DFT results

spinel nickel germanate, temperature: 300 by Boltzmann equation in r²SCAN+U (remark: without scattering by spins) -> average lattice thermal conductivity at 300 K (r2SCAN+U) 35.9 W/m·K, lowest directional κL at 300 K (r2SCAN+U, phonon BTE) 35.89 W/m·K, lattice thermal conductivity anisotropy κ_max/κ_min at 300 K (r2SCAN+U, BTE) 1.00